Computed values

amorphous La40Ti32Ta28 oxide
functional: r2SCAN+rVV10
remark: a learned potential made the glass
electronic dielectric constant: 4.39
static dielectric constant: 23.1

cubic SrHg (111) on a quartz-type AlAsO4 (0001) substrate
functional: r2SCAN+rVV10 with HSE06 band edges
remark: this method failed a lab check: a barrier's change between two metals on one substrate
electron barrier: 0.880 eV
hole barrier: 5.35 eV

inverse spinel Co2NiO4 [No. 74]
functional: HSE06
sizes of the largest moments within atomic spheres (Ni): 1.65 μB

C8H10Mn3N8O10 [P21/c]
functional: r2SCAN+rVV10
mean electron mass: 12.00 m_e